Computed values

vdW-DF3-opt2 predicts that rhombohedral NaBeN (space group R3m, #160) has a net magnetization of 0.00 μB per atom.
DFT-r2SCAN predicts that orthorhombic TiSn3O8 (space group Immm, #71) has a linear strain along a (%) per 1% increase in volume of 0.19, a relative change in lattice constant b (%) for a volume expansion of 1% of 0.40 and a Δc/c0 in percent at a ΔV/V0 of 1% of 0.41.
r²SCAN+rVV10 gives YAgP2S6 (space group P-31c) an Ag root mean square displacement (1D RMSD) at 0 K of 0.071 angstrom, an Y root mean square displacement (1D RMSD) at 0 K of 0.044 angstrom, a P root mean square displacement (1D RMSD) at 0 K of 0.048 angstrom and a S root mean square displacement (1D RMSD) at 0 K of 0.057 angstrom.
r²SCAN with HSE06 band edges predicts that As substituting for Se in monoclinic GeIrSe (space group P21, #4) (2a site at x = 0.15, y = 0.75, z = 0.62, growth conditions giving the lowest defect formation energy) has a defect formation energy at mid-gap of 0.59 eV.